[MACE-MPA-0+D3(BJ) (machine-learned potential)] cubic spinel CdIn2O4: unit cell volume = 794.0 Å³, number of atoms in the cell = 56
[MACE-MPA-0 (machine-learned potential)] orthorhombic In2AlGaP3As (Pmm2, No. 25): volume of the conventional unit cell = 194.2 Å³, number of formula units Z = 1
[rSCAN] ScGa3N4 (Pm-3m): unit cell volume = 79.71 Å³, number of formula units Z = 1, volume per atom = 9.963 Å³
[PBEsol] orthorhombic SnSi5 (Imm2, No. 44): unit-cell volume = 264.4 Å³, number of formula units Z = 2